Calculated properties

At the r2SCAN+rVV10 shifted to the HSE06 gap level, Cs3Sr2Br5Cl2 (space group I4/mmm) shows an onset of direct absorption at 1 per μm of 5.78 eV, a calculated onset above band gap of 0.24 eV, an onset of direct absorption at 10 per μm of 6.73 eV, a direct absorption at 589 nm of 0.00 per μm and an efficiency of an ideal solar cell 0.5 μm thick by direct absorption of 0.0 %.
At the r2SCAN+rVV10 shifted to the HSE06 gap level, C13H15FN2O3 (space group P-1) shows an onset of direct absorption at 1 per μm of 3.50 eV, a calculated onset above band gap of 0.04 eV, an onset of direct absorption at 10 per μm of 3.74 eV, a direct absorption at 589 nm of 0.00 per μm and an efficiency of an ideal solar cell 0.5 μm thick by direct absorption of 1.2 %.
According to r2SCAN+rVV10 shifted to the HSE06 gap, Tl2Cu(SeO3)2 (space group #12) has an onset of direct absorption at 1 per μm of 2.87 eV, a calculated onset above band gap of 0.04 eV, an onset of direct absorption at 10 per μm of 3.66 eV, a direct absorption at 589 nm of 0.00 per μm and an efficiency of an ideal solar cell 0.5 μm thick by direct absorption of 5.6 %.
At the r2SCAN+rVV10 shifted to the HSE06 gap level, C11H10Br2N4 (space group #15) shows an onset of direct absorption at 1 per μm of 3.84 eV, a calculated onset above band gap of 0.04 eV, an onset of direct absorption at 10 per μm of 3.95 eV, a direct absorption at 589 nm of 0.00 per μm and an efficiency of an ideal solar cell 0.5 μm thick by direct absorption of 0.2 %.
At the r2SCAN shifted to the HSE06 gap level, BaMg2(BO3)2 (space group #2) shows an onset of direct absorption at 1 per μm of 6.34 eV, a calculated onset above band gap of 0.73 eV, an onset of direct absorption at 10 per μm of 7.58 eV, a direct absorption at 589 nm of 0.00 per μm and an efficiency of an ideal solar cell 0.5 μm thick by direct absorption of 0.0 %.
At the r2SCAN shifted to the HSE06 gap level, vanadyl arsenate (space group #33) shows an onset of direct absorption at 1 per μm of 3.36 eV, a calculated onset above band gap of 0.05 eV, an onset of direct absorption at 10 per μm of 3.43 eV, a direct absorption at 589 nm of 0.00 per μm and an efficiency of an ideal solar cell 0.5 μm thick by direct absorption of 1.9 %.
At the r2SCAN shifted to the HSE06 gap level, zinc nitrate (space group #148) shows an onset of direct absorption at 1 per μm of 5.50 eV, a calculated onset above band gap of 0.16 eV, an onset of direct absorption at 10 per μm of 6.54 eV, a direct absorption at 589 nm of 0.00 per μm and an efficiency of an ideal solar cell 0.5 μm thick by direct absorption of 0.0 %.
According to r2SCAN shifted to the HSE06 gap, CsBe2P3O10 (space group #15) has an onset of direct absorption at 1 per μm of 8.70 eV, a calculated onset above band gap of 1.05 eV, an onset of direct absorption at 10 per μm of 9.62 eV, a direct absorption at 589 nm of 0.00 per μm and an efficiency of an ideal solar cell 0.5 μm thick by direct absorption of 0.0 %.
At the r2SCAN shifted to the HSE06 gap with spin–orbit coupling level, NaBa2NpO6 (space group #12) shows an onset of direct absorption at 1 per μm of 2.84 eV, a calculated onset above band gap of 0.04 eV, an onset of direct absorption at 10 per μm of 4.79 eV, a direct absorption at 589 nm of 0.00 per μm and an efficiency of an ideal solar cell 0.5 μm thick by direct absorption of 4.9 %.
At the r2SCAN shifted to the HSE06 gap level, ScSnF5 (space group #71) shows an onset of direct absorption at 1 per μm of 5.13 eV, a calculated onset above band gap of 0.89 eV, an onset of direct absorption at 10 per μm of 5.49 eV, a direct absorption at 589 nm of 0.00 per μm and an efficiency of an ideal solar cell 0.5 μm thick by direct absorption of 0.0 %.
At the r2SCAN+rVV10 shifted to the HSE06 gap level, C16H12ClNO3 (space group #2) shows an onset of direct absorption at 1 per μm of 3.48 eV, a calculated onset above band gap of 0.07 eV, an onset of direct absorption at 10 per μm of 4.28 eV, a direct absorption at 589 nm of 0.00 per μm and an efficiency of an ideal solar cell 0.5 μm thick by direct absorption of 0.8 %.
At the r2SCAN+rVV10 shifted to the HSE06 gap level, C11H15N3O2 (space group #15) shows an onset of direct absorption at 1 per μm of 3.34 eV, a calculated onset above band gap of 0.08 eV, an onset of direct absorption at 10 per μm of 3.52 eV, a direct absorption at 589 nm of 0.00 per μm and an efficiency of an ideal solar cell 0.5 μm thick by direct absorption of 2.1 %.